{"compound": "Nd2PdSi3", "space_group": "P6/mmm, hexagonal", "method": "r²SCAN", "formation energy [eV per atom]": -0.97}
{"compound": "Ti2TaCd", "space_group": "Fm-3m, cubic", "method": "rev-vdW-DF2", "DOS within ~0.2 eV of EF [states/eV per atom]": 1.176, "Fermi velocity averaged over the Fermi surface [10⁵ m/s]": 2.569}
{"compound": "Mg3RhCu2", "space_group": "P-3m1, trigonal", "method": "BEEF-vdW", "remark": "doubtful: it includes the strain energy of another functional's geometry", "formation energy [eV per atom]": -0.25}
{"compound": "FrNaBr2", "space_group": "P4/nmm, tetragonal", "method": "r2SCAN+rVV10", "volume per atom [Å³ per atom]": 37.9}
{"compound": "Zn3MnFe8O16", "space_group": "P-4m2", "method": "r2SCAN+U and HSE06", "maximum longitudinal piezoelectric stress coefficient [C/m²]": 0.11, "maximum longitudinal piezoelectric strain coefficient [pC/N]": 0.6, "maximum shear piezoelectric coefficient d [pC/N]": 1.1, "absolute value of the hydrostatic piezoelectric modulus dh [pC/N]": 0.0, "maximum longitudinal piezoelectric voltage coefficient [mV m/N]": 4.2, "highest thickness coupling coefficient k_t² [%]": 0.0}
{"compound": "Co24Ni5", "space_group": "I-43m", "method": "r²SCAN", "density [g/cm³]": 9.00, "energy above the convex hull of competing phases [meV per atom]": 74, "cohesive energy [eV per atom]": 4.65, "density of states at the Fermi energy [per eV per atom]": 0.97}
{"compound": "C10H12AgN3O6", "space_group": "P-1, triclinic", "method": "r2SCAN+rVV10", "E(VB) − E(VB−1) [eV]": 0.39}
{"compound": "Ba2ZnO2Cl2", "space_group": "C2/m, monoclinic", "system": "keeping the Sr2ZnO2Cl2 lattice", "method": "HSE06+BSE", "Eb (lowest direct exciton) [eV]": 0.953, "n_BSE(589 nm)": 1.975}
{"compound": "YScO3", "space_group": "Pnma", "system": "O vacancy, site 8d at 0.19 0.57 0.69", "method": "r2SCAN with HSE06 band edges", "remark": "further charges may be stable", "emission linewidth at room temperature for hole capture by the +1 charge state [eV]": 0.65}
{"compound": "scheelite-type lead molybdenum oxide", "method": "r²SCAN", "modulus of rigidity (G) [GPa]": 26, "Young's modulus of elasticity [GPa]": 70, "experimental value": "shear modulus 24 GPa, Young's modulus 66 GPa"}
{"compound": "KCuO2 (110) on a ZrS2 (0001) substrate", "method": "r2SCAN+rVV10", "work per unit area to separate the interface into two free surfaces [J/m²]": 0.266, "shortest nearest-neighbour distance across the interface [angstrom]": 3.12, "dipole-induced potential shift at the interface [eV]": -1.35}
{"compound": "Hg2Cd4SeTe5", "space_group": "P3m1, trigonal", "method": "PBEsol", "formation energy [eV per atom]": -0.32}
{"compound": "germanium", "space_group": "P42/mnm, tetragonal", "system": "(101) slab, H-capped slab of thickness 9.7 Å", "method": "PET-MAD-S 1.6+D3(BJ) (machine-learned potential)", "surface energy referenced to the bulk and molecular H2 [J/m²]": 0.370}
{"compound": "Sr2RhZn3Ga4", "space_group": "P-4m2, tetragonal", "method": "r²SCAN", "Vzz(Rh) [×10²¹ V/m²]": 1.91, "electric field gradient asymmetry η at the rhodium nucleus": 0.00}
{"compound": "Rb4U3SnS12", "space_group": "Im-3m", "method": "r2SCAN+rVV10", "Vzz(Rb) [×10²¹ V/m²]": 0.39, "electric field gradient asymmetry η at the rubidium nucleus": 0.00, "Rb NQCC (absolute value) [MHz]": 1.25, "highest Rb NQR frequency [MHz]": 0.625, "Vzz(Sn) [×10²¹ V/m²]": 0.00}
{"compound": "Nb2Co2GaSb", "space_group": "I-42d, tetragonal", "method": "r²SCAN", "rms atomic displacement of niobium per Cartesian direction at 298 K [angstrom]": 0.058, "rms atomic displacement of cobalt per Cartesian direction at 298 K [angstrom]": 0.059, "rms atomic displacement of gallium per Cartesian direction at 298 K [angstrom]": 0.067, "rms atomic displacement of antimony per Cartesian direction at 298 K [angstrom]": 0.058}